Simulation summary

## NiGaSn (F-43m)
r2SCAN+rVV10 results
DOS near EF (about ±0.2 eV): 0.312 states/eV per atom
mean carrier speed at the Fermi energy: 10.47 10⁵ m/s
Drude ħω_p (rms average over x, y and z): 7.403 eV
directionally averaged resistivity–mean free path product: 9.820 10⁻¹⁶ Ω m²

## hexagonal BN(0001) on top of MgPdF₆(0001)
r2SCAN+rVV10 results
interface separation energy: 0.457 J/m2
shortest nearest-neighbour distance across the interface: 2.69 Å
interface dipole (ID): -2.34 eV

## Ag₄Cu₃ (I4mm), (100) surface plane, t_film = 5.6 Å
HISS results
remark: doubtful: the cells may differ in a second way, such as a distortion that only some of them made, so their differences needn't come from the stated change
WF: 4.35 eV

## MgMoN₂ (P6₃/mmc)
DFT-HSE06 results
Nv*K* (electrons, HSE06): 14.3
minimum eigenvalue of the electron effective mass tensor at the HSE06 level: 0.37 m_0
HSE06 minimum direct CB1–CB2 splitting near the CBM: 0.00 eV
assured n-type complexity factor calculated with the HSE06 hybrid functional: 14.3
assured HSE06 electron DOS effective mass: 3.24 m_0
minimum vertical separation between the two lowest conduction bands near the CBM (HSE06, up to 5 eV): 0.00 eV